crystal  symmetry  case  method  remark  result  experiment
CoGaSc₂  Amm2  -  r²SCAN  -  volume 18.0 Å³/atom  -
BaF₆Mo  P-1  -  r2SCAN+U  -  highest mode slope 3.0 cm-1/GPa; highest mode Gruneisen parameter 0.21; least Gruneisen parameter of modes from 50 cm-1 0.15; bulk modulus 43 GPa  -
Nb₆C₅(11-1) (C2/m) on a LiAlGe(110) (F-43m) substrate  -  -  r2SCAN+rVV10  this method failed a lab check: work of separation  work of separation 2.29 J/m²  -
CH₇N₅O₃  P-1  -  r2SCAN+rVV10  -  electrons per atom (filled shells, C 2p) 1.8; band centre from the valence band top (filled shells, C 2p) -6.06 eV; electrons per atom (filled shells, H 1s) 0.5; band centre from the valence band top (filled shells, H 1s) -7.26 eV; electrons per atom (filled shells, O 2p) 4.5; band centre from the valence band top (filled shells, O 2p) -2.96 eV  -
Ca₃Cl₂O₄Si  P2₁/c  -  r²SCAN  -  mean electron effective mass 0.63 m_e  -
ZrNi2Ir  P4/mmm  -  r²SCAN  -  mean Bader charge (Zr) 1.70 e; mean Bader charge (Ni) -0.27 e; mean Bader charge (Ir) -1.15 e  -
C28H20Fe2N4O20Sr  P-1  -  r2SCAN+rVV10  -  electron density of states mass 18 m_e; effective density of conduction states at 300 K 1.9e+21 per cm³; distance to the next conduction band of its spin 0.13 eV; hole density of states mass 21 m_e; effective density of valence states at 300 K 2.3e+21 per cm³; distance to the next valence band of its spin 0.04 eV  -
La₂Hf₂O₇(110) (Fd-3m) on a PbTi₃O₇(100) (P2₁/m) substrate  -  -  r2SCAN+rVV10  -  work of separation 1.33 J/m²; shortest distance across 1.86 Å; interface dipole -0.30 eV  -
zinc-blende beryllium sulfide  -  -  r²SCAN  -  mean lattice thermal conductivity at 300 K 153.7 W/(m K); mean lattice thermal conductivity at 300 K with a single isotope of each element 166.6 W/(m K)  -
Sr2Pd3Sn4  Fmmm  -  r²SCAN  -  formation energy -0.61 eV/atom  -
Al₂FeTe₆Zn  P2  -  r2SCAN+rVV10  -  largest atomic moment 3.33 μB; size of the spin polarisation at Fermi level 9 %; lead of parallel spins over the best other order -101 meV per magnetic atom  -
As₂InO₇Tl  P-1  -  r2SCAN shifted to the HSE06 gap  -  onset of direct absorption at 1 per μm 4.82 eV; calculated onset above band gap 0.10 eV; onset of direct absorption at 10 per μm 5.08 eV; direct absorption at 589 nm 0.00 per μm; efficiency of an ideal solar cell 0.5 μm thick by direct absorption 0.0 %  -
Ga₃Hf₃NiRh₂  P-62m  -  PET-OMat-S (machine-learned potential)  -  shear modulus (Hill average) 63.39 GPa; Young's modulus (Hill average) 166.2 GPa; elastic constant C11 223.4 GPa; elastic constant C12 94.47 GPa; elastic constant C13 125.2 GPa; elastic constant C33 181.2 GPa  -
W2Mo3  I4/mmm  -  r²SCAN  -  phonon-limited resistivity at 300 K 5.8 μΩ cm  -
EuHgSnS4  Ama2  -  r2SCAN+rVV10  -  energy above hull 62 meV/atom; cohesive energy 3.69 eV/atom; density 5.70 g/cm³; formation energy with spin-orbit coupling -0.986 eV/atom  EuHgSnS4 (orthorhombic): density 5.599 g/cm³ (single crystal, calculated from X-ray cell)
C₁₅H₁₉ClO₃  P-1  -  r2SCAN+rVV10  -  elastic constant (C24) 0.1 GPa; elastic constant (C25) 0.1 GPa; elastic constant (C26) -2.0 GPa; elastic constant (C34) 0.9 GPa; elastic constant (C35) -0.9 GPa; elastic constant (C36) 1.9 GPa  -
Co₂Sn₃Te₃(11-20)  R-3  outermost layer Te, subsurface Sn₃Te₂, from the bulk band edges  r²SCAN  -  surface ionization energy 4.75 eV  -
In₀.₁₂₅Al₀.₆₈₇₅Ga₀.₁₈₇₅N/AlGaN (81.25% Al) heterostructure grown on GaN(0001)  -  -  HSE06 + SOC  -  electron barrier from the first layer into the second 0.693 eV; calculated second layer's gap 4.67 eV  -
SiC(100) (F-43m) on a Ca₃BiN(100) (Pm-3m) substrate  -  -  r2SCAN+rVV10  -  work of separation 2.55 J/m²; shortest distance across 1.64 Å; interface dipole 2.89 eV  -
Ga₂Pd₈Te  Immm  -  r²SCAN  -  nearest neighbours (Pd–Ga) 2.58 Å; nearest neighbours (Pd–Pd) 2.71 Å; nearest neighbours (Pd–Te) 2.75 Å  -
Cs2AgYbBr6  Fm-3m  -  r2SCAN+rVV10  -  volume 33.9 Å³/atom  -
Ni(OH)₂ (nickel(II) hydroxide)  P-3m1  -  r2SCAN+U+rVV10  -  mean Bader charge (Ni) 1.36 e; mean Bader charge (O) -1.25 e; mean Bader charge (H) 0.57 e  -
Mn6Rh5Au  Immm  -  r²SCAN  -  largest spin moment within a sphere 3.97 μB; best other order less best altermagnet -53 meV per magnetic atom  -
Al₂Ru  I4/mmm  n-type carriers  HSE06 + SOC  -  highest power factor over relaxation time (300 K) 35 ×10¹⁰ W/(m K² s); highest power factor over relaxation time (600 K) 90 ×10¹⁰ W/(m K² s); highest power factor over relaxation time (900 K) 130 ×10¹⁰ W/(m K² s)  -